With r2SCAN+rVV10, we obtain for Cu$_2$LiSi (No. 225) a unit cell volume (Z = 4) of 183.9 Å³.

With GFN1-xTB (tight binding), we obtain for GaAl$_2$In$_9$N$_{12}$ (No. 157) a volume of the conventional unit cell of 386.7 Å³, a number of atoms in the cell of 24 and a volume per atom of 16.11 Å³.

Calculations on CdPbOF$_2$ (No. 63) with r2SCAN+rVV10 yield a unit cell volume (20 atoms) of 308.4 Å³.

Calculations on AuMg$_3$ (No. 194) with r2SCAN yield a volume of the conventional unit cell of 160.2 Å³ and a number of formula units Z of 2.

With PBEsol, we obtain for PbO$_2$ (plumbic oxide) (No. 12) a conventional cell volume (Z = 6) of 266.0 Å³ and a volume per atom of 14.78 Å³.

Calculations on ZrFe$_2$Si$_2$ (No. 139) with PBEsol yield a cell volume (10 atoms) of 135.1 Å³.

Calculations on Ga2BiSbO8 (Cmmm) with PBEsol yield a unit cell volume of 272.2 Å³ and a number of atoms in the cell of 24.

Calculations on Hg$_3$S$_2$Se (No. 156) with PBEsol yield a cell volume V (6 atoms) of 159.9 Å³ and a volume per atom of 26.66 Å³.

Calculations on Zn2LaPtGa (I4mm) with PBEsol yield a volume of the unit cell (Z = 2) of 190.8 Å³ and a volume per atom of 19.08 Å³.

With PBEsol, we obtain for VHfO$_4$ (No. 18) a unit cell volume of 130.1 Å³ and a number of atoms in the cell of 12.

With r2SCAN, we obtain for Bi$_2$Mn$_2$Ca (No. 164) (remark: not the ground state) a volume of the unit cell (5 atoms) of 145.0 Å³ and a volume per atom of 29.00 Å³.

Calculations on TiMo3CN3 (Pm-3m) with LDA yield a cell volume V of 77.22 Å³, a number of formula units Z of 1 and a volume per atom of 9.652 Å³.

Calculations on Zn$_2$Ca$_2$S$_3$Se (No. 156) with SCAN yield a conventional cell volume of 204.5 Å³ and a number of formula units Z of 1.

With r2SCAN, we obtain for Co$_6$Sc$_3$Si$_2$ (No. 229) a unit cell volume of 601.9 Å³ and a number of atoms in the cell of 44.

Calculations on Ga$_2$TeSe (No. 156) with LDA yield a conventional cell volume of 208.2 Å³ and a number of formula units Z of 2.

With PBE, we obtain for WS$_3$ (tungsten(VI) sulfide) (No. 130) a volume of the conventional unit cell (Z = 4) of 444.6 Å³.

Calculations on hexagonal-diamond Ge (P63/mmc) with r2SCAN yield a volume of the conventional unit cell (4 atoms) of 91.19 Å³.

With HSE06, we obtain for GaCuCl$_4$ (No. 82) a volume of the unit cell (12 atoms) of 339.9 Å³.

With r2SCAN, we obtain for B2 IrLu a unit cell volume of 37.10 Å³, a number of atoms in the cell of 2 and a volume per atom of 18.55 Å³.

With PBEsol, we obtain for Heusler InAu$_2$Ti a unit cell volume of 282.3 Å³, a number of atoms in the cell of 16 and a volume per atom of 17.64 Å³.

With PBEsol, we obtain for Ga$_4$LaCa (No. 216) a cell volume of 491.1 Å³ and a number of atoms in the cell of 24.

Calculations on Zn$_2$Cd$_2$S$_3$Te (No. 160) with r2SCAN yield a cell volume V (hexagonal axes) of 587.6 Å³, a number of formula units Z of 3 and a volume per atom of 24.48 Å³.

Calculations on Zr3Ga (Pmmn) with SCAN+rVV10 yield a volume of the unit cell of 164.4 Å³ and a number of atoms in the cell of 8.

Calculations on PbTl$_2$CuLi$_5$ (No. 65) with r2SCAN yield a unit cell volume (Z = 4) of 684.0 Å³.